Calculated properties

We ran PBEsol+DMFT on Hf2RhZn (space group P4/mmm, tetragonal) and found that its electronic heat capacity coefficient γ is 4.964 mJ/(mol K²). When La2Pt9Zn (space group Cmmm) is calculated with DFT-r2SCAN, the energy above hull is 0.0 meV/atom, the cohesive energy is 5.91 eV/atom, the states at Fermi level is 0.43 per eV per atom, the unenhanced Sommerfeld coefficient is 12.0 mJ/(mol K²), the density is 15.68 g/cm³ and the formation energy with spin-orbit coupling is -0.842 eV/atom. When alpha-Cu(IO3)2 is calculated with DFT-r2SCAN, the isochoric heat capacity (50 K) is 42.3 J/(mol K), the isochoric heat capacity (100 K) is 90.0 J/(mol K), the isochoric heat capacity (200 K) is 145.8 J/(mol K), the isochoric heat capacity (298 K) is 174.6 J/(mol K), the isochoric heat capacity (600 K) is 207.9 J/(mol K) and the isochoric heat capacity (1000 K) is 217.8 J/(mol K). We ran DFT-r2SCAN on Sr2Mg2P3 (space group C2/m, monoclinic) and found that its isochoric heat capacity (50 K) is 37.8 J/(mol K), its isochoric heat capacity (100 K) is 94.5 J/(mol K), its isochoric heat capacity (200 K) is 144.2 J/(mol K), its isochoric heat capacity (298 K) is 159.6 J/(mol K), its isochoric heat capacity (600 K) is 170.8 J/(mol K) and its isochoric heat capacity (1000 K) is 172.9 J/(mol K). When CrRu2ZnGa (space group Pmmn, orthorhombic) (periodic 2/2 multilayer) is calculated with PBEsol+DMFT, the electronic heat capacity coefficient γ is 21.335 mJ/(mol K²). We ran PBEsol+DMFT on RuGe (space group R-3m) and found that its electronic heat capacity coefficient γ is 9.038 mJ/(mol K²). When ordered Ta0.5Nb2.5Mo2 (space group P4/mmm, tetragonal) is calculated with DFT-r2SCAN, the energy above hull is 23 meV/atom, the cohesive energy is 6.37 eV/atom, the states at Fermi level is 0.75 per eV per atom, the unenhanced Sommerfeld coefficient is 8.80 mJ/(mol K²), the density is 10.1 g/cm³ and the formation energy with spin-orbit coupling is -0.108 eV/atom. We ran PBEsol+DMFT on a sheet of CoPtSe4 (space group C2/m, monoclinic) (2 layers thick) and found that its electronic heat capacity coefficient γ is 10.008 mJ/(mol K²). We ran r²SCAN+rVV10 on amorphous Si55Al34Mg11 oxide (remark: a learned potential made the glass) and found that its vibrational entropy at 300 K is 1.71 k_B per atom and its zero-point energy is 97.7 meV/atom. We ran r²SCAN, quasi-harmonic to first order, at constant pressure, with the electrons' part, if any on Ta2Ge (space group Pnma, orthorhombic) and found that its heat capacity at constant pressure at 300 K by r2SCAN is 72.0 J/(mol K). We ran r²SCAN+rVV10 on MgCdGe2As4 (space group I-4, tetragonal) and found that its vibrational entropy (50 K) is 37.6 J/(mol K), its vibrational entropy (100 K) is 100.0 J/(mol K), its vibrational entropy (200 K) is 202.4 J/(mol K), its vibrational entropy (298 K) is 273.6 J/(mol K), its vibrational entropy (600 K) is 408.0 J/(mol K) and its vibrational entropy (1000 K) is 508.8 J/(mol K). When a (10-10) film of Ti3In (film thickness ~10 Å) is calculated with PBEsol+DMFT (remark: doubtful: the cells may differ in a second way, such as a distortion that only some of them made, so their differences needn't come from the stated change), the electronic heat capacity coefficient γ is 18.992 mJ/(mol K²). When L10 NiPd (space group P4/mmm, tetragonal) is calculated with PBEsol+DMFT, the electronic heat capacity coefficient γ is 32.54 mJ/(mol K²). When Y3Rh2Sn3 (space group Cmcm, orthorhombic) is calculated with DFT-r2SCAN, the energy above hull is 5 meV/atom, the cohesive energy is 5.05 eV/atom, the states at Fermi level is 0.53 per eV per atom, the unenhanced Sommerfeld coefficient is 10.00 mJ/(mol K²), the density is 7.46 g/cm³ and the formation energy with spin-orbit coupling is -0.922 eV/atom. When Pd2CuAgAu4 (space group P4/mmm, tetragonal) is calculated with DFT-r2SCAN, the energy above hull is 14 meV/atom, the cohesive energy is 3.69 eV/atom, the states at Fermi level is 0.31 per eV per atom, the unenhanced Sommerfeld coefficient is 5.84 mJ/(mol K²), the density is 15.12 g/cm³ and the formation energy with spin-orbit coupling is -0.111 eV/atom. We ran DFT-r2SCAN on Hf2ZrCu (space group P4/mmm, tetragonal) and found that its energy above hull is 53 meV/atom, its cohesive energy is 5.64 eV/atom, its states at Fermi level is 0.67 per eV per atom, its unenhanced Sommerfeld coefficient is 6.32 mJ/(mol K²), its density is 10.79 g/cm³ and its formation energy with spin-orbit coupling is -0.070 eV/atom. When NiRuIr2 (space group P4/mmm, tetragonal) is calculated with DFT-r2SCAN, the energy above hull is 40 meV/atom, the cohesive energy is 6.30 eV/atom, the states at Fermi level is 1.17 per eV per atom, the unenhanced Sommerfeld coefficient is 11.04 mJ/(mol K²), the density is 17.14 g/cm³ and the formation energy with spin-orbit coupling is -0.007 eV/atom. When Ru4RhPt (space group C2/m, monoclinic) is calculated with DFT-r2SCAN, the energy above hull is 53 meV/atom, the cohesive energy is 6.02 eV/atom, the states at Fermi level is 0.92 per eV per atom, the unenhanced Sommerfeld coefficient is 13.08 mJ/(mol K²), the density is 14.04 g/cm³ and the formation energy with spin-orbit coupling is 0.032 eV/atom. We ran DFT-r2SCAN on Ta6PdAu (space group Pm-3, cubic) and found that its energy above hull is 54 meV/atom, its cohesive energy is 7.02 eV/atom, its states at Fermi level is 1.47 per eV per atom, its unenhanced Sommerfeld coefficient is 27.76 mJ/(mol K²), its density is 16.52 g/cm³ and its formation energy with spin-orbit coupling is -0.127 eV/atom. We ran DFT-r2SCAN on Ag2GeTeO6 (space group P-31c, trigonal) and found that its isochoric heat capacity (50 K) is 49 J/(mol K), its isochoric heat capacity (100 K) is 91 J/(mol K), its isochoric heat capacity (200 K) is 153 J/(mol K), its isochoric heat capacity (298 K) is 191 J/(mol K), its isochoric heat capacity (600 K) is 231 J/(mol K) and its isochoric heat capacity (1000 K) is 242 J/(mol K). We ran DFT-r2SCAN on LaAuO2 (space group P63/mmc, hexagonal) and found that its vibrational entropy (50 K) is 24.0 J/(mol K), its vibrational entropy (100 K) is 52.0 J/(mol K), its vibrational entropy (200 K) is 95.2 J/(mol K), its vibrational entropy (298 K) is 127.2 J/(mol K), its vibrational entropy (600 K) is 190.8 J/(mol K) and its vibrational entropy (1000 K) is 240.4 J/(mol K). When Y2PS (space group R-3m, rhombohedral) is calculated with DFT-r2SCAN, the energy above hull is 0.0 meV/atom, the cohesive energy is 5.79 eV/atom, the states at Fermi level is 0.31 per eV per atom, the unenhanced Sommerfeld coefficient is 2.96 mJ/(mol K²) and the density is 4.53 g/cm³. We ran PBEsol+DMFT on RuNiPt4 (space group Amm2, orthorhombic) and found that its electronic heat capacity coefficient γ is 31.554 mJ/(mol K²). When LaCoZn3 (space group Pm-3m) is calculated with PBEsol+DMFT, the electronic heat capacity coefficient γ is 15.690 mJ/(mol K²). We ran DFT-r2SCAN on AgZnIrF6 (space group P-31c, trigonal) and found that its isochoric heat capacity (50 K) is 53.1 J/(mol K), its isochoric heat capacity (100 K) is 104.4 J/(mol K), its isochoric heat capacity (200 K) is 164.7 J/(mol K), its isochoric heat capacity (298 K) is 191.7 J/(mol K), its isochoric heat capacity (600 K) is 215.1 J/(mol K) and its isochoric heat capacity (1000 K) is 221.4 J/(mol K). We ran PBEsol+DMFT on Ru5Si (space group Cmmm, orthorhombic) and found that its electronic heat capacity coefficient γ is 17.184 mJ/(mol K²). As measured, Ti3SiC2 (P63/mmc) has a heat capacity of 110 J/(mol K) (ceramic, 298 K). We ran DFT-r2SCAN on Ti3SiC2 (space group P63/mmc) and found that its isochoric heat capacity (50 K) is 8.4 J/(mol K), its isochoric heat capacity (100 K) is 36.0 J/(mol K), its isochoric heat capacity (200 K) is 84.0 J/(mol K), its isochoric heat capacity (298 K) is 110.4 J/(mol K), its isochoric heat capacity (600 K) is 137.4 J/(mol K) and its isochoric heat capacity (1000 K) is 145.2 J/(mol K). We ran DFT-PBEsol on ZrRhSi (space group Pnma, orthorhombic) and found that its lowest optical phonon at the zone centre (negative if imaginary) is 124.8 cm⁻¹, its mean linear thermal expansion coefficient at 300 K is 7.292 10⁻⁶/K, its mean Grüneisen parameter at 300 K is 1.761, its heat capacity at constant pressure at 300 K is 69.57 J/(mol K) and its entropy at 298.15 K is 83.49 J/(mol K). Experiment gives Y2Zr2O7 (Fm-3m) a heat capacity of 215.03 J/(mol K) (298 K). When Y2Zr2O7 (space group Fd-3m) is calculated with DFT-r2SCAN, the isochoric heat capacity (50 K) is 41 J/(mol K), the isochoric heat capacity (100 K) is 99 J/(mol K), the isochoric heat capacity (200 K) is 178 J/(mol K), the isochoric heat capacity (298 K) is 218 J/(mol K), the isochoric heat capacity (600 K) is 257 J/(mol K) and the isochoric heat capacity (1000 K) is 267 J/(mol K). We ran r²SCAN+DMFT at 600 K with a fixed double counting on MnFe3Si4 (space group R3, rhombohedral) and found that its magnetic ions' share of the states at the poorer edge of the gap by DMFT, taken as 0 if there is no gap or a wide band sets it is 0.00 % and its electronic heat capacity coefficient by DMFT is 17.20 mJ/(mol K²). When Ta5Fe4Cu (space group P4/mmm, tetragonal) is calculated with PBEsol+DMFT, the electronic heat capacity coefficient γ is 69.50 mJ/(mol K²). When Ce6CO5 (space group C2/m, monoclinic) is calculated with DFT-r2SCAN, the energy above hull is 0.0 meV/atom, the cohesive energy is 6.48 eV/atom, the states at Fermi level is 0.88 per eV per atom, the unenhanced Sommerfeld coefficient is 25.0 mJ/(mol K²) and the density is 7.96 g/cm³.